DFT results

## WMoGe4 (P4/mmm), (110) surface, 4.7 Å film
PBEsol+DMFT results
electronic heat capacity coefficient γ: 12.144 mJ/(mol K²)

## Ta3Ga (I-4, tetragonal)
r2SCAN results
energy above hull: 54 meV/atom
cohesive energy: 6.86 eV/atom
states at Fermi level: 0.71 per eV per atom
unenhanced Sommerfeld coefficient: 6.68 mJ/(mol K²)
density: 14.63 g/cm³
formation energy with spin-orbit coupling: -0.189 eV/atom

## CoMgGe (P4/nmm), on the lattice of CoGaGe
PBEsol+DMFT results
electronic heat capacity coefficient γ: 6.594 mJ/(mol K²)

## Ca3Zn2P4 (C2/m, monoclinic)
r2SCAN results
isochoric heat capacity (50 K): 46.8 J/(mol K)
isochoric heat capacity (100 K): 124.2 J/(mol K)
isochoric heat capacity (200 K): 188.1 J/(mol K)
isochoric heat capacity (298 K): 206.1 J/(mol K)
isochoric heat capacity (600 K): 219.6 J/(mol K)
isochoric heat capacity (1000 K): 223.2 J/(mol K)